{"compound": "CuSn(BO3)2", "space_group": "P-1", "method": "DFT-r2SCAN", "me* [m_e]": 29.00}
{"compound": "tetragonal NaCaN4", "space_group": "I41/amd", "method": "DFT-PBEsol", "B0 [GPa]": 60}
{"compound": "tetragonal TaRhIr2", "space_group": "P4/mmm", "method": "DFT-r2SCAN", "unscreened free-carrier plasma energy ħω_p [eV]": 5.42, "lowest unscreened intraband plasma energy over electric-field directions [eV]": 5.24, "lowest volume plasmon energy Ep [eV]": 14.09, "solar absorptance at zero transmittance [%]": 41, "visible light transmittance of a 10 nm film [%]": 10, "hyperbolic bandwidth [eV]": 0.00}
{"compound": "monoclinic Ag2SO3 (silver sulfite)", "space_group": "P21/c", "system": "C incorporated on the O sublattice (CO), 4e site at (0.35, 0.22, 0.78), most favorable growth conditions for the defect", "method": "r2SCAN with HSE06 band edges", "remark": "further charges may be stable", "E_f(q = 0, EF = E_VBM) [eV]": 3.73}
{"compound": "K3AlP2", "space_group": "Ibam", "system": "+1.6% biaxial strain in the (001) plane", "method": "DFT-r2SCAN", "remark": "without LO-TO splitting", "ω_max(Γ) [cm-1]": 368}
{"compound": "tetragonal Na3GaI4", "space_group": "I4/mmm", "system": "+1.5% strain applied along the [110] axis", "method": "DFT-PBEsol", "cell volume per atom [Å^3/atom]": 33}
{"compound": "monoclinic AuGaS2", "space_group": "Cc", "system": "Ga-on-S antisite defect (GaS), at (0.17, 0.38, 0.18), Wyckoff 4a", "method": "r2SCAN with HSE06 band edges", "remark": "further charges may be stable", "zero-phonon line (ZPL) for electron capture at q = 0 [eV]": 1.18, "lattice relaxation energy for electron capture by the 0 charge state [eV]": 0.48, "average phonon energy for electron capture in charge state 0 [meV]": 15, "Huang–Rhys factor (lower bound) for electron capture in the 0 charge state": 31.2, "classical ΔEb for nonradiative electron capture at charge 0 [eV]": 0.25, "PL band maximum ħω_max for radiative capture of a CBM electron in charge state 0 [eV]": 0.70}
{"compound": "P213 RuSi(100) on Fm-3m CdO(100)", "method": "r2SCAN+rVV10", "work of interfacial separation [J m-2]": 2.14, "minimum interfacial distance [Å]": 1.77}
{"compound": "Hf2Te", "space_group": "C2/m", "method": "DFT-r2SCAN", "volumetric mass density [g/cc]": 11.15, "E_hull (compound itself excluded from the hull) [meV/atom]": 18, "cohesive energy per atom [eV atom⁻¹]": 5.56, "D(EF) [per eV per atom]": 0.59}
{"compound": "tetragonal ordered Cd0.5Zn0.5Te", "space_group": "I-42d", "method": "DFT-PBEsol", "heat of formation [eV atom⁻¹]": -0.4}
{"compound": "monoclinic NbWO5", "space_group": "C2/c", "method": "r2SCAN+U", "spin-spiral energy gain over the lowest collinear state [meV per magnetic atom]": 0.0, "spin-spiral turn angle between the closest neighbors that turn, measured from collinear alignment [deg]": 0.00, "spin rotation per unit length along the spiral propagation direction [° per nm]": 0}
{"compound": "monoclinic Ba2Pt6InGe", "space_group": "C2/m", "method": "DFT-r2SCAN", "barium 5d density of states at the Fermi energy per eV per barium atom": 0.15, "platinum 5d density of states at the Fermi energy per eV per platinum atom": 0.23, "indium 5s density of states at the Fermi energy per eV per indium atom": 0.071, "indium 5p density of states at the Fermi energy per eV per indium atom": 0.31, "germanium 4s density of states at the Fermi energy per eV per germanium atom": 0.053, "germanium 4p density of states at the Fermi energy per eV per germanium atom": 0.33}
{"compound": "B2 YAu", "space_group": "Pm-3m", "method": "vdW-DF3-opt2", "a-axis length [Å]": 3.571, "observed": "a = 3.559 Å (CsCl type, 298 K)"}
{"compound": "monoclinic KSeO2Cl", "space_group": "P21/m", "method": "DFT-r2SCAN", "K 3p electron count per atom (filled states)": 6.0, "occupied K 3p band center relative to the valence band maximum [eV]": -11.52, "Se 4p electron count per atom (filled states)": 2.3, "occupied Se 4p band center relative to the valence band maximum [eV]": -4.60, "Cl 3p electron count per atom (filled states)": 5.5, "occupied Cl 3p band center relative to the valence band maximum [eV]": -1.72}
{"compound": "Mg3Ga2Sb2TeSe2", "space_group": "Imm2", "system": "(010) surface", "method": "r2SCAN+rVV10", "surface energy per unit area [J m-2]": 0.5}
{"compound": "Co7Ni2", "space_group": "P-31m", "method": "MEAM (force field)", "C44 [GPa]": 79.05, "Poisson's ratio (Voigt–Reuss–Hill average)": 0.313, "longitudinal sound velocity vl (polycrystalline) [km s⁻¹]": 6.044, "aggregate shear-wave velocity VS [km s⁻¹]": 3.151, "Debye temperature from elastic constants [K]": 471.6}
{"compound": "monoclinic ScNbS4", "space_group": "C2/m", "system": "electron transport", "method": "HSE06 with spin–orbit coupling", "maximum PF/τ at 300 K with a Seebeck coefficient of at least 100 μV/K in magnitude [×10¹⁰ W/(m K² s)]": 9.2}
{"compound": "tetragonal LaMg8Al4", "space_group": "I4/mmm", "method": "DFT-r2SCAN", "electronic density of states at the Fermi level N(EF) [per eV per atom]": 0.38}
{"compound": "cubic LaMo2Al20(331) slab", "space_group": "Fd-3m", "method": "DFT-r2SCAN", "surface energy per unit area [J m-2]": 1.1}
{"compound": "Ru(0001)/Ba3As2O8(0001) Schottky contact", "method": "r2SCAN+rVV10 with HSE06 band edges", "remark": "this method failed a lab check: a barrier's change between two metals on one substrate", "n-SBH [eV]": 2.13, "p-SBH [eV]": 4.14}
{"compound": "trigonal SrCuO6I", "space_group": "P312", "method": "HISS", "lowest optical phonon frequency at Γ (imaginary shown as negative) [cm-1]": 127.4}
{"compound": "monoclinic ordered ScTa0.5Nb0.5O4", "space_group": "P2", "method": "optB88-vdW", "remark": "doubtful: it includes the strain energy of another functional's geometry", "heat of formation [eV atom⁻¹]": -3.4}
{"compound": "Mo2Ir2PtB5", "space_group": "Imm2", "method": "DFT-r2SCAN", "reflectance (λ = 450 nm) [%]": 52, "reflectance (λ = 550 nm) [%]": 48, "reflectance (λ = 633 nm) [%]": 53, "reflectance (λ = 650 nm) [%]": 53}
{"compound": "tetragonal LaRhAs", "space_group": "I41md", "method": "DFT-r2SCAN", "temperature coefficient of resistivity at 300 K [% per K]": 0.35, "specific electrical resistance at 77 K [micro-ohm cm]": 17, "8 nm wire resistivity at 300 K along the best of three axes [micro-ohm cm]": 85, "current-weighted electron mean free path at 300 K [nm]": 2.9, "Drude relaxation time at 300 K [fs]": 6.4, "electronic contribution to the thermal conductivity at 300 K (Wiedemann–Franz law) [W m-1 K-1]": 8.8}
{"compound": "MnZn3Te4", "space_group": "P-42m", "system": "+0.8% biaxial strain in the (110) plane", "method": "revM11", "magnetization M [Bohr magnetons per atom]": 0.0}
{"compound": "orthorhombic CsTcO4 (cesium pertechnetate)", "space_group": "Pnma", "system": "holes", "method": "HSE06 with spin–orbit coupling", "remark": "The holes are so heavy that they may hop rather than move in bands, which the calculation assumes", "Seebeck coefficient at 300 K and a carrier concentration of 1e+18 cm⁻³ [μV/K]": 797, "Seebeck coefficient at 300 K and a carrier concentration of 1e+19 cm⁻³ [μV/K]": 599, "Seebeck coefficient at 300 K and a carrier concentration of 1e+20 cm⁻³ [μV/K]": 401, "Seebeck coefficient at 300 K and a carrier concentration of 1e+21 cm⁻³ [μV/K]": 209}
{"compound": "rhombohedral Ba2InMoO6", "space_group": "R-3m", "method": "r2SCAN+U shifted to the HSE06 gap", "ordinary index no at 589 nm (E ⊥ c)": 2.05, "refractive index along the c axis at 589 nm": 2.28}
{"compound": "Ca2Pt3PdGe4", "space_group": "P-4m2", "system": "neutral Ge vacancy (site 1 of 3), 30-atom cell", "method": "HSE03", "density of states N(E) averaged over approximately EF ± 0.4 eV [states/eV per atom]": 0.446}
{"compound": "tetragonal V3Cr2Pd", "space_group": "P4/mmm", "method": "r2SCAN with spin–orbit coupling", "MAE per unit volume [MJ/m³]": -0.52, "E_MCA [meV per magnetic atom]": -0.052, "spin magnetization [T]": 0.16}
{"compound": "monoclinic IrBi2", "space_group": "P21/c", "system": "holes", "method": "HSE06 with spin–orbit coupling", "Seebeck coefficient at 600 K and a carrier concentration of 1e+18 cm⁻³ [μV/K]": 23, "Seebeck coefficient at 600 K and a carrier concentration of 1e+19 cm⁻³ [μV/K]": 109, "Seebeck coefficient at 600 K and a carrier concentration of 1e+20 cm⁻³ [μV/K]": 216, "Seebeck coefficient at 600 K and a carrier concentration of 1e+21 cm⁻³ [μV/K]": 94}
{"compound": "monoclinic TaCl5 (tantalum pentachloride)", "space_group": "C2/m", "method": "B3LYP", "remark": "it relaxed far from the starting structure", "heat of formation [eV atom⁻¹]": -1.5, "observed": "formation enthalpy -859 kJ/mol (monoclinic, 298 K)"}
{"compound": "triclinic BaSrBiSbO6", "space_group": "P-1", "method": "DFT-r2SCAN", "shortest Sb–O distance [Å]": 2.00, "shortest Bi–O distance [Å]": 2.31, "shortest Sr–O distance [Å]": 2.55, "shortest Ba–O distance [Å]": 2.69}